Calculated properties

According to r2SCAN meta-GGA, Na3Cu4S4 in Pbam has a ratio of absorption cross-section to particle volume for a small sphere suspended in water at wavelengths of 400 to 700 nm of 6.1 μm²/μm³ and a ratio of absorption cross-section to particle volume for a small sphere suspended in water at wavelengths of 700 to 1350 nm of 10 μm²/μm³.
At the r2SCAN with spin–orbit coupling level, ruarsite (RuAsS) in P2_1/c (remark: The undoped crystal's own electrons and holes change the coefficient by 10 μV/K or more up to 10¹⁹ per cm³ at 900 K, and the second set's often at heavier doping and lower temperature too. Those values hang on the gap, and on giving electrons and holes the same relaxation time. r2SCAN usually makes a gap too narrow. HSE06 gives these bands a gap of 1.51 eV) shows an intrinsic Seebeck coefficient at 600 K with DOS scattering of -380 μV/K and an intrinsic Seebeck coefficient at 900 K with DOS scattering of -221 μV/K.
At the r2SCAN meta-GGA level, Ce2AuP2O in P-1 (at 600 K) shows a phononic part of the thermal conductivity of 1.4 W/m·K, a lattice thermal conductivity κ_pure of isotopically pure material of 1.4 W/m·K, a phonon thermal conductivity for a grain size of 100 nm of 1.1 W/m·K, a lattice component of thermal diffusivity of 0.72 mm²/s, a CV of 1.98 MJ/(m³ K) and a heat-capacity-weighted phonon–phonon linewidth in per cent of frequency of 4.6.
According to r2SCAN meta-GGA, FeAu2 in C2/m has a ρλ along the worst axis of 23.5 ×10⁻¹⁶ Ω m².
According to r2SCAN+rVV10, Cs5RbH6 in C2/m has a Cs 5p PDOS per atom integrated over occupied states of 6.0, a barycentre of the filled part of the Cs 5p band referenced to the valence band edge Ev of -8.41 eV, a Rb 4p PDOS per atom integrated over occupied states of 6.0, a barycentre of the filled part of the Rb 4p band referenced to the valence band edge Ev of -10.80 eV, a H 1s PDOS per atom integrated over occupied states of 1.6 and a barycentre of the filled part of the H 1s band referenced to the valence band edge Ev of -0.66 eV.
According to optPBE-vdW, CsCr5Se8 in C2/m has a maximum site-projected spin moment of 2.994 Bohr magnetons.
According to r2SCAN+rVV10 with HSE06 band edges, monoclinic InGa3N4(010) [wurtzite (11-20)]/hexagonal InN(10-10) has an Ev(InGa3N4) - Ev(InN) of -0.319 eV and an Ec(InGa3N4) - Ec(InN) of 1.18 eV.
According to PET-OMat-S (machine-learned potential), Pr2AlNiO6 in R-3 (remark: doubtful: the cell and its end members may not have kept one structure) has a ΔH_mix relative to PrNiO3 (R-3c) and PrAlO3 (R-3c) of 34.63 meV atom⁻¹.
According to r2SCAN meta-GGA, Pd9InSb2 in P4/mmm has a ρλ along the worst axis of 42.2 ×10⁻¹⁶ Ω m².
At the r2SCAN meta-GGA level, La4LuBiV6O24 in I-4m2 shows a formation enthalpy of -3.07 eV/atom.
At the r2SCAN+rVV10 level, C4H8BF4N5 in P-1 shows a N 2p PDOS per atom integrated over occupied states of 3.9, a barycentre of the filled part of the N 2p band referenced to the valence band edge Ev of -4.53 eV, a F 2p PDOS per atom integrated over occupied states of 5.6 and a barycentre of the filled part of the F 2p band referenced to the valence band edge Ev of -4.00 eV.
According to r2SCAN+rVV10, Sr4P in Pm-3m has a principal component of the electric field gradient at the phosphorus site of 0.00 ×10²¹ V/m².
At the r2SCAN+rVV10 shifted to the HSE06 gap level, KAlBr6 in P1 shows a refractive index n (λ → ∞) of 1.86, a clamped-ion dielectric permittivity ε(∞) of 3.45, an optical constant n at 589 nm of 1.94, a static electronic birefringence of 0.489, an optical birefringence at 589 nm of 0.634 and a direct-transition absorption onset at α = 1 × 10⁴ cm⁻¹ of 3.42 eV.
At the HSE06 with spin–orbit coupling level, p-type conduction in In3GeO6 in Cmc2_1 shows a 900 K Seebeck coefficient when doped to 1e+18 carriers per cubic centimeter of -3 μV/K, a 900 K Seebeck coefficient when doped to 1e+19 carriers per cubic centimeter of -3 μV/K, a 900 K Seebeck coefficient when doped to 1e+20 carriers per cubic centimeter of -4 μV/K and a 900 K Seebeck coefficient when doped to 1e+21 carriers per cubic centimeter of -7 μV/K.
According to r2SCAN meta-GGA, inverse Heusler Fe2RuSi (remark: metallic, and in good metals electrons carry most of the heat) has a Pugh's ratio B/G of 2.42, a speed of sound (longitudinal) of 6.54 km s⁻¹, a shear sound velocity of 3.38 km s⁻¹, a vm of 3.78 km s⁻¹, a ΘD of 492 K and a minimum lattice thermal conductivity κ_min of 1.4 W/m·K.
According to HSE06 hybrid DFT, a (100)-oriented InAl3Sb4 surface in P-43m (Al (out of InAl) termination above 2 Sb, from the bulk band edges) has an E_vac − E_CBM of 3.97 eV.